Simulation summary

## ordered Hf0.25Zr0.75O2 (#2)
derived from our DFT code (r2SCAN) and from the RPA on formation and cohesion (on r2SCAN's orbitals) results
RPA formation energy minus that of the density functional: 0.05 eV/atom

## VRuAs (F-43m)
derived from our DFT code (r2SCAN) and from the RPA on formation and cohesion (on r2SCAN's orbitals) results
RPA formation energy minus that of the density functional: 0.07 eV/atom

## Sc5SbTe5 (#12)
derived from VASP (r2SCAN) and from the RPA on formation and cohesion (on r2SCAN's orbitals) results
RPA formation energy minus that of the density functional: 0.054 eV/atom